First-principles data

PdGe on GaN(0001) by r²SCAN with HSE06 band edges (remark: this method failed its lab check) => Ec − EF at the interface 1.15 eV, EF − Ev at the interface 2.00 eV
Sn4SiC3 [P-6m2] by rev-vdW-DF2 (remark: doubtful) => density of states within about 0.2 eV of the Fermi energy 0.379 states/eV per atom
CrMoF6 [R-3] by r²SCAN+U => rms atomic displacement of chromium per Cartesian direction at 0 K 0.038 Å, rms atomic displacement of molybdenum per Cartesian direction at 0 K 0.034 Å, rms atomic displacement of fluorine per Cartesian direction at 0 K 0.062 Å
Sc6As2PS3 [C2/m] by r²SCAN => average Bader charge of Sc 1.67 e, average Bader charge of As -1.76 e, average Bader charge of P -1.90 e, average Bader charge of S -1.54 e
Si0.0625Ge0.9375/Si0.625Ge0.3125Sn0.0625 on Si0.375Ge0.625(001) by HSE06+SOC => conduction band lineup (Si0.625Ge0.3125Sn0.0625 measured from Si0.0625Ge0.9375) -0.312 eV, valence band lineup (Si0.0625Ge0.9375 measured from Si0.625Ge0.3125Sn0.0625) 0.433 eV, calculated band gap of Si0.0625Ge0.9375 0.769 eV, calculated band gap of Si0.625Ge0.3125Sn0.0625 0.890 eV
K2NiPd2O6 [C2/m] by r²SCAN+U => elastic constant C46 13.7 GPa
SeO2 [Pbcm] by DD-RSH-CAM with spin-orbit coupling => calculated bandgap difference (lowest direct − fundamental, DD-RSH-CAM) 0.49 eV
ScGe on 6H-SiC(000-1) by r²SCAN => specific interfacial energy 1.69 J m-2